Simulation summary

According to HISS, SrMg2Ga2N4 in Cm has a computed HISS band gap of 3.82 eV and a computed difference between the lowest direct and fundamental band gaps (E_dir − E_g) in HISS of 0.00 eV.